cubic SrZrPt in #216 by DFT (r2SCAN) → volume of the unit cell 322.7 Å³, number of atoms in the cell 12
cubic LaCaAlTiO6 in #216 by DFT (PBEsol) → volume of the unit cell 439.2 Å³, number of formula units Z 4, volume per atom 10.98 Å³
Zr6OsPb2 in Cmcm by DFT (r2SCAN) → volume of the unit cell (36 atoms) 814.3 Å³, volume per atom 22.62 Å³
orthorhombic ScSn2NbO6 in #44 by DFT (PBEsol) → volume of the unit cell 275.4 Å³, number of formula units Z 2